First-principles data

NiSi2 (Fm-3m), +4.5% shear strain between [001] and [110] by PET-OMAD-S (machine-learned potential) (remark: without LO-TO splitting) → highest Γ-point phonon frequency 335 cm-1
Si(SO$_4$)$_2$ (P-4, no. 81) by r²SCAN+D4 → area-normalized exfoliation energy 11.6 meV/Å^2, non-dispersion part of the exfoliation energy 2.7 meV/Å^2